Simulation summary

Compound & Case & Method & Remark & Result \\
\hline
interfacial Pt_Ti in Ti$_{5}$Si$_{3}$(0001)/Si(111) & impurity sheet density 1.95×10¹⁴ cm⁻² & HSE06 hybrid DFT & another sort of site lies lower; the contact is strongly strained; a lone dopant may differ; an idealized interface; the same calculation in r2SCAN failed its lab check & E(solute at interface) − E(solute in bulk Ti$_{5}$Si$_{3}$) -1.19 eV \\
O as an interstitial at the interface of Si on Si0.75Ge0.25(001) & 0.83×10¹⁴ per cm² & r2SCAN meta-GGA & the alloy is an ordered stand-in; a nearly equal site gives another shift & E(solute at interface) − E(solute in bulk Si$_{0.75}$Ge$_{0.25}$) 0.01 eV; segregation energy from bulk Si -0.05 eV; shift of ΔE$_{v}$ and ΔE$_{c}$ (Si − Si$_{0.75}$Ge$_{0.25}$) 0.00 eV \\
K interstitial at the abrupt Si(110)/SiO$_{2}$ interface & impurity sheet density 1.59×10¹⁴ cm⁻² & r2SCAN meta-GGA & another sort of site lies lower; a nearly equal site gives another shift; a lone dopant may differ; an idealized interface; this method failed its lab check & segregation energy from bulk Si -5.67 eV \\
C54-TiSi$_{2}$(311) contact on Si(111) with Zr_Ti at the interface & impurity sheet density 1.3×10¹⁴ cm⁻² & r2SCAN meta-GGA & the contact is strongly strained; an idealized interface; this method failed its lab check & E$_{seg}$ (bulk C54-TiSi$_{2}$ → interface) -0.22 eV \\
Sn-for-Si substitution at the C49-TiSi$_{2}$(131)//Si(111) interface & impurity sheet density 1.3×10¹⁴ cm⁻² & r2SCAN meta-GGA & a nearly equal site gives another shift; an idealized interface; this method failed its lab check & segregation energy from bulk Si -0.38 eV; difference in dopant formation energy, interface minus bulk C49-TiSi$_{2}$ -1.08 eV; ΔE$_{part}$ = E(in C49-TiSi$_{2}$) − E(in Si) 0.70 eV; change in electron barrier height upon doping -0.16 eV \\
Al_Si substitutional impurity at the NiSi(212)∥Si(001) interface & impurity sheet density 0.56×10¹⁴ cm⁻² & r2SCAN meta-GGA & a nearly equal site gives another shift; the contact is strongly strained; an idealized interface; this method failed its lab check & segregation energy from bulk Si -1.52 eV; E(solute at interface) − E(solute in bulk NiSi) -0.27 eV \\
interfacial Ge occupying the Ga site at the Pt(110)/β-Ga$_{2}$O$_{3}$(100) contact & impurity sheet density 1.89×10¹⁴ cm⁻² & r2SCAN meta-GGA & a lone dopant may differ; an idealized interface; this method failed its lab check on Si and Ge & segregation energy relative to bulk β-Ga$_{2}$O$_{3}$ -1.11 eV; change in electron barrier height upon doping -0.26 eV \\